Crystal & Symmetry & Theory & Result \\
\hline
AgCuPt$_{6}$Zn & #42 & MACE-MPA-0 (machine-learned potential) & unit cell volume 547.9 Å³; number of atoms in the cell 36 \\
RbNaZn2P2 & P-3m1 & r2SCAN & volume of the conventional unit cell (6 atoms) 137.2 Å³ \\
H$_{4}$InRb & #119 & PBEsol & unit cell volume 218.5 Å³; number of formula units Z 2 \\
AlI$_{3}$ & #14 & r2SCAN+rVV10 & unit cell volume 654.9 Å³; number of formula units Z 4 \\
Se$_{2}$Te & #92 & PBEsol & volume of the conventional unit cell (Z = 4) 351.3 Å³ \\
InSbSe$_{2}$ & #123 & MS-B86bl & unit-cell volume (Z = 1) 104.4 Å³ \\
Li5Cu9S9 & P3m1 & r2SCAN & volume of the conventional unit cell 354.0 Å³; number of formula units Z 1 \\
Co$_{3}$Ru & #187 & PBEsol & volume of the conventional unit cell 44.77 Å³; number of atoms in the cell 4 \\
CuGaSe$_{4}$Zn$_{2}$ & #42 & MACE-MPA-0 (machine-learned potential) & volume of the unit cell 742.2 Å³; number of formula units Z 4; volume per atom 23.19 Å³ \\
Co$_{2}$Fe$_{3}$Ni & #123 & EAM (force field) & volume of the unit cell (6 atoms) 68.55 Å³; volume per atom 11.42 Å³ \\
BrCl$_{3}$Fr$_{3}$Rb & #38 & PBEsol & volume of the conventional unit cell 684.2 Å³; number of formula units Z 2 \\
Cu$_{2}$GaO$_{4}$Y & #164 & MACE-MPA-0 (machine-learned potential) & unit-cell volume 110.6 Å³; number of atoms in the cell 8 \\
α-O$_{4}$SZn & - & r2SCAN & conventional cell volume 274.1 Å³; number of atoms in the cell 24 \\
Mg2TeSe & P4/mmm & r2SCAN+D4 & unit cell volume (4 atoms) 92.98 Å³; volume per atom 23.24 Å³ \\
CsO$_{4}$TlW & #8 & HSEsol & cell volume (Z = 4) 604.8 Å³ \\
CaLaNiN2 & I4mm & PBEsol & unit cell volume (Z = 2) 158.8 Å³ \\
CoIrNi$_{2}$ & #25 & r2SCAN & cell volume V (Z = 1) 47.08 Å³; volume per atom 11.77 Å³ \\
Ir$_{3}$Mg$_{2}$PtTa$_{2}$ & #132 & PBE & volume of the conventional unit cell 253.4 Å³; number of formula units Z 2; volume per atom 15.84 Å³ \\
CoV & #221 & r2SCAN & conventional cell volume 24.10 Å³; number of formula units Z 1 \\
CoGeSiTi & #31 & MACE-MPA-0 (machine-learned potential) & volume of the unit cell 108.4 Å³; number of atoms in the cell 8 \\
NbNi$_{6}$Si & #187 & SevenNet-l3i5 (machine-learned potential) & volume of the conventional unit cell 92.53 Å³; number of formula units Z 1 \\
ScF3 & Pm-3m & LDA & volume of the conventional unit cell 62.31 Å³; number of formula units Z 1 \\
In$_{2}$OSi & #122 & HSE06 & conventional cell volume (16 atoms) 339.1 Å³; volume per atom 21.19 Å³ \\
HfS$_{4}$Zr & #12 & CHGNet 0.3.0+D3(BJ) (machine-learned potential) & volume of the unit cell (12 atoms) 267.8 Å³; volume per atom 22.32 Å³ \\